First-principles data

compound & space group & theory & result \\
\hline
Ca2LaNi & Amm2 & DFT (r2SCAN) & interband ε2 (3 eV) 6.6; interband ε2 (5 eV) 4.0 \\
Mg3WRh4 & I4/mmm & DFT (r2SCAN) & interband ε2 (0.5 eV) 55; interband ε2 (0.75 eV) 45; interband ε2 (1 eV) 38; interband ε2 (1.25 eV) 34; interband ε2 (1.5 eV) 30; interband ε2 (2 eV) 23 \\
Y2ZrInN & P4/mmm & DFT (r2SCAN) & interband ε2 (0.5 eV) 14; interband ε2 (0.75 eV) 15; interband ε2 (1 eV) 12; interband ε2 (1.25 eV) 16; interband ε2 (1.5 eV) 19; interband ε2 (2 eV) 21 \\
orthorhombic MgPdCuAu & Pmmm, No. 47 & DFT (r2SCAN) & interband ε2 (3 eV) 9.5; interband ε2 (5 eV) 4.9 \\
monoclinic V$_{6}$O$_{13}$ & C2/m, No. 12 & r2SCAN+U & interband ε2 (0.5 eV) 1.9; interband ε2 (0.75 eV) 1.4; interband ε2 (1 eV) 5.2; interband ε2 (1.25 eV) 6.3; interband ε2 (1.5 eV) 4.2; interband ε2 (2 eV) 3.2 \\
monoclinic LaCu$_{11}$Al & C2/m, No. 12 & DFT (r2SCAN) & interband ε2 (0.5 eV) 113; interband ε2 (0.75 eV) 86; interband ε2 (1 eV) 53; interband ε2 (1.25 eV) 40; interband ε2 (1.5 eV) 26; interband ε2 (2 eV) 14 \\
orthorhombic YTe$_{2}$S & Cmcm, No. 63 & r2SCAN+rVV10 & interband ε2 (0.5 eV) 12; interband ε2 (0.75 eV) 15; interband ε2 (1 eV) 13; interband ε2 (1.25 eV) 5.0; interband ε2 (1.5 eV) 2.8; interband ε2 (2 eV) 2.3 \\
tetragonal ordered Sc$_{3}$In$_{0.5}$Ga$_{0.5}$ & P4/mmm, No. 123 & DFT (r2SCAN) & interband ε2 (0.5 eV) 53; interband ε2 (0.75 eV) 35; interband ε2 (1 eV) 30; interband ε2 (1.25 eV) 31; interband ε2 (1.5 eV) 26; interband ε2 (2 eV) 16 \\
tetragonal Ti$_{5}$Zn$_{2}$Ga & I4/mmm, No. 139 & DFT (r2SCAN) & interband ε2 (0.5 eV) 57; interband ε2 (0.75 eV) 50; interband ε2 (1 eV) 37; interband ε2 (1.25 eV) 30; interband ε2 (1.5 eV) 27; interband ε2 (2 eV) 21 \\
orthorhombic YCoGa$_{4}$ & Pmma, No. 51 & DFT (r2SCAN) & interband ε2 (0.5 eV) 22; interband ε2 (0.75 eV) 24; interband ε2 (1 eV) 28; interband ε2 (1.25 eV) 37; interband ε2 (1.5 eV) 44; interband ε2 (2 eV) 28 \\
VMoB2 & Amm2 & DFT (r2SCAN) & interband ε2 (0.5 eV) 58; interband ε2 (0.75 eV) 40; interband ε2 (1 eV) 30; interband ε2 (1.25 eV) 32; interband ε2 (1.5 eV) 25; interband ε2 (2 eV) 20 \\
W2Ir3B5 & Imm2 & DFT (r2SCAN) & interband ε2 (3 eV) 21; interband ε2 (5 eV) 12 \\
rhombohedral Y$_{2}$AsO & R$\bar{3}$m, No. 166 & DFT (r2SCAN) & interband ε2 (3 eV) 5.9; interband ε2 (5 eV) 5.7 \\
tetragonal Zr$_{2}$AuAl & I4/mmm, No. 139 & DFT (r2SCAN) & interband ε2 (3 eV) 14; interband ε2 (5 eV) 9.2 \\